Computed values

Crystal	Symmetry	Theory	Result
orthorhombic MgPtSi	Pnma	r²SCAN	total magnetic moment 0.00 μB/formula unit
trigonal LuMg2S3	P-3m1	r²SCAN	net magnetic moment 0.00 μB per formula unit